DFT results

According to r2SCAN, tetragonal Zn4Cu3MgLa2 (No. 115) has a quadrupole coupling size (Mg) of 4.65 MHz and a highest NQR line (Mg) of 1.39 MHz.